Simulation summary

1. Al2Ga2P3Sb [R3m, #160]: mBEEF unit cell volume (hexagonal axes) 538.7 Å³, number of atoms in the cell 24
2. NbS [Pm-3m]: r2SCAN+rVV10 cell volume V (6 atoms) 112.6 Å³
3. AcN2Zr [P4/nmm, #129]: r2SCAN cell volume V (8 atoms) 139.7 Å³
4. Co4GeSn [P-6m2, #187]: PBEsol cell volume V 73.60 Å³, number of formula units Z 1, volume per atom 12.27 Å³
5. La2SiP [Cmcm]: HSE06 unit cell volume (Z = 4) 432.6 Å³, volume per atom 27.04 Å³
6. Hf2OsSi [Fm-3m, #225]: r2SCAN unit cell volume 277.6 Å³, number of formula units Z 4
7. Al2Ni3Si [P4/mmm, #123]: BEEF-vdW volume of the conventional unit cell (Z = 1) 71.07 Å³
8. Ni2Ta3 [I4/mmm, #139]: SevenNet-0 (machine-learned potential) cell volume V (Z = 2) 152.7 Å³
9. Al3CuP2Se2 [P-4m2, #115]: HSE06 unit cell volume (Z = 1) 169.5 Å³
10. Lu5Sn3 [P63/mcm, #193]: LDA unit cell volume (16 atoms) 391.4 Å³
11. AuCd [P213, #198]: r2SCAN conventional cell volume 154.4 Å³, number of formula units Z 4
12. AgAlSTe [Cc]: WC cell volume 400.6 Å³, number of atoms in the cell 16, volume per atom 25.04 Å³
13. BaMo2WSe3 [P21/m]: PBEsol unit cell volume 304.8 Å³, number of formula units Z 2
14. NiPU2 [Pnma, #62]: r2SCAN unit cell volume (16 atoms) 311.7 Å³
15. CsLaSe2 [R-3m, #166]: r2SCAN+rVV10 unit-cell volume (hexagonal axes) 428.9 Å³, number of formula units Z 3, volume per atom 35.74 Å³
16. Pb2STe [P4/mmm, #123]: r2SCAN cell volume V 124.4 Å³, number of formula units Z 1
17. AsGa4P2Sb [I-4, #82]: SevenNet-l3i5 (machine-learned potential) volume of the conventional unit cell 375.9 Å³, number of formula units Z 2, volume per atom 23.49 Å³
18. SrO [P63/mmc]: PBEsol cell volume (4 atoms) 66.59 Å³
19. AsMg2Na2Sb [Pmma, #51]: PBEsol cell volume V (12 atoms) 298.9 Å³, volume per atom 24.91 Å³
20. MoPt3S8 [C2/m, #12]: r2SCAN+rVV10 unit cell volume 452.0 Å³, number of atoms in the cell 24
21. BBe2F2KO3 [R-3c, #167]: r2SCAN conventional cell volume (hexagonal axes, Z = 6) 626.0 Å³
22. 1T-hafnium diselenide [P-3m1, #164]: optB86b-vdW conventional cell volume 74.56 Å³, number of atoms in the cell 3
23. MoWN4 [P-6m2]: HSE06 unit cell volume (12 atoms) 112.0 Å³
24. GeS4Sc2 [I-4m2, #119]: LDA unit cell volume 270.5 Å³, number of formula units Z 2